strontium hafnium oxide (Sr3Hf2O7) (Cmc2_1), (100) face
functional: r2SCAN meta-GGA
surface energy: 0.80 J/m²

Nb-Fe-Co compound Nb2Fe3Co (P6_3/mmc)
functional: DFT (PBEsol)
formation energy from the elements: -0.20 eV per atom